DFT results

cristobalite-like BPO<sub>4</sub>, Cl dopant on an O site, in the growth environment that most promotes this defect by r²SCAN with HSE06 band edges -> formation energy in the +1 charge state with the Fermi level at the valence band maximum -2.09 eV, formation energy in the 0 charge state with the Fermi level at the valence band maximum 3.80 eV, formation energy in the -1 charge state with the Fermi level at the valence band maximum 9.07 eV
monoclinic As3 Ga2 In1 (Cc, monoclinic), Tm dopant on an In site, in the growth environment that most promotes this defect by r²SCAN+rVV10 with HSE06 band edges -> formation energy in the 0 charge state with the Fermi level at the valence band maximum 2.06 eV
tetragonal Cs3 H5 Zn1 (I4/mcm, tetragonal), native Cs interstitial, μ<sub>i</sub> fixed by the host's decomposition phases by r²SCAN with HSE06 band edges -> formation energy in the +1 charge state with the Fermi level at the valence band maximum -0.84 eV, formation energy in the 0 charge state with the Fermi level at the valence band maximum 2.77 eV
orthorhombic Cd2 Se3 Zn1 (Imm2, orthorhombic), Cd-on-Zn antisite, in the growth environment that most promotes this defect by r²SCAN+rVV10 with HSE06 band edges -> formation energy in the 0 charge state with the Fermi level at the valence band maximum 0.02 eV
orthorhombic As1 Sb1 Se3 (Pnma, orthorhombic), Ge dopant on an As site, in the growth environment that most promotes this defect by r²SCAN+rVV10 with HSE06 band edges -> formation energy in the -1 charge state with the Fermi level at the valence band maximum 0.91 eV
monoclinic Ac1 Ag1 Ca1 Te3 (P2<sub>1</sub>/m, monoclinic), Ca-on-Ac antisite, in the growth environment that most promotes this defect by r²SCAN+rVV10 with HSE06 band edges -> formation energy in the 0 charge state with the Fermi level at the valence band maximum 1.06 eV, formation energy in the -1 charge state with the Fermi level at the valence band maximum 1.10 eV
cubic Be2 C1 (Fm-3m, cubic), native C interstitial, in the growth environment that most promotes this defect by r²SCAN with HSE06 band edges -> formation energy in the 0 charge state with the Fermi level at the valence band maximum 6.81 eV, formation energy in the -1 charge state with the Fermi level at the valence band maximum 8.47 eV, formation energy in the -2 charge state with the Fermi level at the valence band maximum 10.47 eV
monoclinic Ba2 Bi2 O5 (P2<sub>1</sub>/c, monoclinic), vacancy on the O sublattice, 4e site at (0.31, 0.73, 0.96), most favorable growth conditions for the defect by r²SCAN with HSE06 band edges (remark: further charges may be stable) -> formation energy in the +2 charge state with the Fermi level at the valence band maximum -3.10 eV, formation energy in the 0 charge state with the Fermi level at the valence band maximum 0.98 eV
ε-Bi<sub>2</sub>O<sub>3</sub>, F dopant on an O site, 4c position, (x, y, z) = (0.25, 0.25, 0.49), growth chemical potentials minimizing the defect's E<sub>form</sub> by r²SCAN with HSE06 band edges -> formation energy in the +1 charge state with the Fermi level at the valence band maximum -1.97 eV, formation energy in the -1 charge state with the Fermi level at the valence band maximum 4.24 eV
tetragonal ordered MgSn<sub>0.5</sub>Si<sub>0.5</sub>P<sub>2</sub> (I-4, tetragonal), H interstitial defect, in the growth environment that most promotes this defect by r²SCAN with HSE06 band edges -> formation energy in the +1 charge state with the Fermi level at the valence band maximum 0.23 eV, formation energy in the -1 charge state with the Fermi level at the valence band maximum 3.42 eV
burpalite (Na<sub>2</sub>CaZrSi<sub>2</sub>O<sub>7</sub>F<sub>2</sub>), vacancy on the F sublattice, 4e site at (0.13, 0.61, 0.52), most favorable growth conditions for the defect by r²SCAN with HSE06 band edges (remark: further charges may be stable) -> formation energy in the +1 charge state with the Fermi level at the valence band maximum -3.66 eV, formation energy in the 0 charge state with the Fermi level at the valence band maximum 1.68 eV
chalcopyrite CdSnAs<sub>2</sub> (I-42d, tetragonal), Sn-on-Cd antisite, in the growth environment that most promotes this defect by r²SCAN+rVV10 with HSE06 band edges (remark: further charges may be stable) -> formation energy in the +2 charge state with the Fermi level at the valence band maximum -0.29 eV, formation energy in the +1 charge state with the Fermi level at the valence band maximum -0.03 eV, formation energy in the 0 charge state with the Fermi level at the valence band maximum 0.24 eV
hexagonal S1 Se1 W1 (P-6m2, hexagonal), N dopant on a Se site, in the growth environment that most promotes this defect by r²SCAN+rVV10 with HSE06 band edges -> formation energy in the 0 charge state with the Fermi level at the valence band maximum 1.28 eV, formation energy in the -1 charge state with the Fermi level at the valence band maximum 1.76 eV
Cu2HgSiSe2S2 (Fmm2), S vacancy, in the growth that favours it most by r²SCAN with HSE06 band edges -> formation energy in the +2 charge state with the Fermi level at the valence band maximum 0.75 eV, formation energy in the +1 charge state with the Fermi level at the valence band maximum 1.84 eV, formation energy in the 0 charge state with the Fermi level at the valence band maximum 1.08 eV, formation energy in the -1 charge state with the Fermi level at the valence band maximum 2.45 eV, formation energy in the -2 charge state with the Fermi level at the valence band maximum 4.00 eV
orthorhombic B4 O7 Pb1 (Pmn2<sub>1</sub>, orthorhombic), Cl dopant on an O site, under growth conditions most conducive to the defect, on the 2a site at (0, 0.76, 0.39) by r²SCAN with HSE06 band edges (remark: further charges may be stable) -> formation energy in the +1 charge state with the Fermi level at the valence band maximum 0.21 eV, formation energy in the 0 charge state with the Fermi level at the valence band maximum 5.38 eV, formation energy in the -1 charge state with the Fermi level at the valence band maximum 11.20 eV
cubic Au1 Ca2 Sb1 (Fm-3m, cubic), Se dopant on a Sb site, in the growth environment that most promotes this defect by r²SCAN+rVV10 with HSE06 band edges -> formation energy in the +1 charge state with the Fermi level at the valence band maximum 1.19 eV, formation energy in the 0 charge state with the Fermi level at the valence band maximum 1.51 eV
monoclinic N3 W1 Y1 (C2/c, monoclinic), Zr dopant on an Y site, 4e site at (0, 0.09, 0.25), most favorable growth conditions for the defect by r²SCAN with HSE06 band edges -> formation energy in the +1 charge state with the Fermi level at the valence band maximum -1.74 eV
Cu3VSe4 (P-43m), N on Se's site, in the growth that favours it most by r²SCAN with HSE06 band edges (remark: further charges may be stable) -> formation energy in the 0 charge state with the Fermi level at the valence band maximum 2.49 eV, formation energy in the -1 charge state with the Fermi level at the valence band maximum 2.77 eV
cubic ordered Mg<sub>0.25</sub>Cd<sub>0.75</sub>S (P-43m, cubic), native Cd interstitial, in the growth environment that most promotes this defect by r²SCAN+rVV10 with HSE06 band edges (remark: further charges may be stable) -> formation energy in the +1 charge state with the Fermi level at the valence band maximum 0.84 eV, formation energy in the 0 charge state with the Fermi level at the valence band maximum 3.11 eV
orthorhombic Ba1 P4 Te2 (Pnma, orthorhombic), Ge dopant on a P site, 4c position, (x, y, z) = (0.38, 0.25, 0.12), growth chemical potentials minimizing the defect's E<sub>form</sub> by r²SCAN+rVV10 with HSE06 band edges -> formation energy in the +1 charge state with the Fermi level at the valence band maximum 0.74 eV, formation energy in the 0 charge state with the Fermi level at the valence band maximum 0.97 eV, formation energy in the -1 charge state with the Fermi level at the valence band maximum 1.30 eV
orthorhombic Ge1 S2 Tl1 (Pnma, orthorhombic), N dopant on a S site, 8d site (0.16, 0.5, 0.65), growth conditions most favorable to the defect by r²SCAN+rVV10 with HSE06 band edges -> formation energy in the +1 charge state with the Fermi level at the valence band maximum 2.32 eV, formation energy in the 0 charge state with the Fermi level at the valence band maximum 2.44 eV, formation energy in the -1 charge state with the Fermi level at the valence band maximum 3.03 eV
cubic La2 O4 Sr1 (Fd-3m, cubic), Y dopant on a Sr site, in the growth environment that most promotes this defect by r²SCAN with HSE06 band edges (remark: further charges may be stable) -> formation energy in the +1 charge state with the Fermi level at the valence band maximum -3.52 eV, formation energy in the -1 charge state with the Fermi level at the valence band maximum 6.88 eV
K3Ag3As2 (R-3m), Ba on K's site, site 6c at 0 0 0.41, in the growth that favours it most by r²SCAN+rVV10 with HSE06 band edges -> formation energy in the +1 charge state with the Fermi level at the valence band maximum -0.51 eV, formation energy in the 0 charge state with the Fermi level at the valence band maximum 1.10 eV
monoclinic O9 V2 Zn4 (P2<sub>1</sub>, monoclinic), Mn dopant on a Zn site, under growth conditions most conducive to the defect, on the 2a site at (0.28, 0.7, 0.39) by r²SCAN with HSE06 band edges -> formation energy in the +5 charge state with the Fermi level at the valence band maximum -4.15 eV, formation energy in the +4 charge state with the Fermi level at the valence band maximum -4.19 eV, formation energy in the +3 charge state with the Fermi level at the valence band maximum -3.77 eV, formation energy in the +2 charge state with the Fermi level at the valence band maximum -2.98 eV, formation energy in the +1 charge state with the Fermi level at the valence band maximum -1.82 eV